First-principles data

| Formula | Symmetry | Theory | Remark | Magnetic moment [μB per formula unit] |
|---|---|---|---|---|
| MoCrAl3Si | Pc | r2SCAN meta-GGA | - | 0.00 |
| LiOH | Ama2 | r2SCAN+D4 | - | 0.00 |
| AgFe$_2$Y$_5$ | I4/mcm | r2SCAN meta-GGA | - | 0.00 |
| Au$_5$PtMnFe | Pmm2 | r2SCAN meta-GGA | another spin order may be lower | 7.78 |
| PbAgSF | Cmme | r2SCAN+rVV10 | - | 0.00 |
| TiNi8 | I4/mmm | SOGGA | - | 1.94 |
| NaPO3 | P212121 | HSE06 hybrid DFT | - | 0.00 |
| Fe$_5$Mn$_{24}$ | Fmm2 | r2SCAN meta-GGA | the magnetic order is undecided | 0.00 |
| Si$_8$C$_6$O$_7$ | P$\bar{3}$1m | r2SCAN meta-GGA | - | 0.00 |
| La$_2$O$_2$Se | I4/mmm | r2SCAN+rVV10 | - | 0.00 |
| TiCr$_3$La$_3$BaO$_{12}$ | P2/c | r2SCAN+U | - | 0.00 |
| ZnCu$_2$Li$_6$O$_6$ | C2/m | r2SCAN meta-GGA | - | 0.00 |